Simulation summary

- Pt2NBr [P-4m2, no. 115], with the lattice vectors of Pt2NI: RPBE (remark: doubtful) N(E) within ~0.2 eV of E_F 0.420 states/eV per atom
- Y-Ir compound YIr [Pm-3m, no. 221]: DFT-LDA density 12.33 g/cm³, total DOS at the Fermi energy 0.42 per eV per atom
- Ba-Mn-Pt compound Ba2MnPt3 [P6_3/mmc, no. 194]: r2SCAN+rVV10 largest local moment 4.19 μ_B, spontaneous magnetization 0.00 T, abs((N_↑ − N_↓)/(N_↑ + N_↓)) at E_F 0.0 %, E(lowest non-FM order) − E(FM) -40 meV per magnetic atom
- potassium sodium bromide (KNaBr2) [R-3m, no. 166]: HSE06 hybrid DFT calculated smallest direct gap 5.53 eV